Simulation summary

GGA-PBEsol gives a Zn dopant on a Mg site in Mg3La3Au2In (P31m, trigonal) (1 in 9) a density of states within about 0.4 eV of the Fermi level of 0.732 states/eV per atom.